Calculated properties

When AuY₂Ge in Amm2 is calculated with r2SCAN with spin-orbit coupling, the average band spin splitting at the Fermi energy calculated with r2SCAN is 142 meV.